Simulation summary

Pd4AgO8 (space group C2/m) by MACE-MPA-0 (machine-learned potential) (remark: without LO-TO splitting) -> highest zone-center phonon frequency 505 cm-1